Calculated properties

| Compound | Symmetry | Method | Remark | Result |
|---|---|---|---|---|
| C<sub>4</sub>H<sub>7</sub>ON | P-1 | r2SCAN+rVV10 shifted to the HSE06 gap | - | photon energy hν at the 1 per micron onset of direct absorption 6.45 eV; computed onset–gap separation (E<sub>onset</sub> − E<sub>gap</sub>) 0.05 eV; photon energy hν at the 10 per micron onset of direct absorption 6.50 eV; α at 589 nm (direct transitions only) 0.00 per μm; η<sub>max</sub> of an ideal 0.5 μm thick solar cell (direct transitions only) 0.0 % |
| amorphous Al0.8Dy0.2O1.5 on GaN | - | r2SCAN with hybrid band edges | a learned potential made the glass; this method failed a lab check: barrier for electrons; 4f levels left out | conduction-edge offset (barrier for electrons) 2.331 eV |